DFT results

SnPbSc2O6 (space group R3); MACE-MPA-0 (machine-learned potential); conventional cell volume (hexagonal axes, 30 atoms) 404.6 Å³
Ca2Sc2O5 (space group C2/m); r²SCAN; unit cell volume 231.8 Å³; number of atoms in the cell 18; volume per atom 12.88 Å³
HNiTe2 (space group Pmn21); rev-vdW-DF2 (remark: doubtful: two programs disagree under rev-vdW-DF2); unit cell volume (Z = 2) 163.1 Å³
AlRh2Mn2 (space group I4/mmm); r²SCAN; conventional cell volume (10 atoms) 137.6 Å³